Calculated properties

Compound  Symmetry  Functional  Remark  Result
RhNiAuZn  F-43m  PET-OMat-S (machine-learned potential)  -  volume of the conventional unit cell (16 atoms) 225.1 Å³
BaIn₂Ga₂  #139  HSE06  -  volume of the conventional unit cell (10 atoms) 261.3 Å³
Ag₁₂AlSiSb₂  #42  PBEsol  -  volume of the conventional unit cell (64 atoms) 1115 Å³
Ba₂Be₂SnO₆  #166  r²SCAN  -  volume of the conventional unit cell (hexagonal axes, Z = 3) 435.3 Å³
zinc tin trioxide (ZnSnO₃)  #167  MACE-MPA-0 (machine-learned potential)  -  volume of the conventional unit cell (hexagonal axes, Z = 6) 356.9 Å³
Ca3Fe2O4Cl2  I4/mmm  r2SCAN+rVV10  -  volume of the conventional unit cell 313.2 Å³; number of atoms in the cell 22
Hf₄ZrN₅  #139  vdW-DF  -  volume of the conventional unit cell 243.3 Å³; number of formula units Z 2
Ba2SrZr3O9  P3m1  rigid-ion Morse (force field)  doubtful  volume of the conventional unit cell 219.7 Å³; number of formula units Z 1; volume per atom 14.65 Å³
InGa₃As₃Sb  #8  PBEsol  -  volume of the conventional unit cell 407.5 Å³; number of formula units Z 2
Ca₃AgGe₃  #12  r²SCAN  -  volume of the conventional unit cell 655.5 Å³; number of formula units Z 4
InTeI  #2  r2SCAN+D3(BJ)  -  volume of the conventional unit cell (6 atoms) 236.1 Å³; volume per atom 39.35 Å³
NiRuAl₃  #65  PET-OMat-S (machine-learned potential)  -  volume of the conventional unit cell 268.3 Å³; number of atoms in the cell 20; volume per atom 13.41 Å³
NiMoO₄·H₂O  #15  r2SCAN+U  -  volume of the conventional unit cell (Z = 4) 415.4 Å³; volume per atom 11.54 Å³
L12 MgAg₃  #221  PBEsol  -  volume of the conventional unit cell 67.91 Å³; number of formula units Z 1
AgAuInBS₄  #82  PET-MAD-S 1.6 (machine-learned potential)  -  volume of the conventional unit cell (16 atoms) 318.9 Å³; volume per atom 19.93 Å³
W₂B₂Se₅S  #156  rev-vdW-DF2  -  volume of the conventional unit cell 183.0 Å³; number of atoms in the cell 10
IrPd  #187  PBEsol  -  volume of the conventional unit cell (Z = 1) 28.57 Å³; volume per atom 14.28 Å³
C₁₆H₁₂O₂  #4  r2SCAN+D3(BJ)  -  volume of the conventional unit cell 571.8 Å³; number of atoms in the cell 60; volume per atom 9.530 Å³
CsNa₂Au₃Bi₂  #166  optPBE-vdW  doubtful: it relaxed to a cell whose proportions differ from the given one's by over 8%  volume of the conventional unit cell (hexagonal axes) 730.7 Å³; number of atoms in the cell 24
trivanadium silicide (V₃Si)  #123  PET-OMat-S (machine-learned potential)  -  volume of the conventional unit cell (Z = 1) 52.87 Å³
SrSbSe₂F  #129  optB86b-vdW  -  volume of the conventional unit cell 241.0 Å³; number of formula units Z 2
SnV₃O₉  #9  r2SCAN+U  -  volume of the conventional unit cell 840.8 Å³; number of atoms in the cell 52; volume per atom 16.17 Å³
RbIF  I4/mmm  HSE06  -  volume of the conventional unit cell (12 atoms) 375.4 Å³
CrSn4  Im-3m  LDA  -  volume of the conventional unit cell 235.3 Å³; number of atoms in the cell 10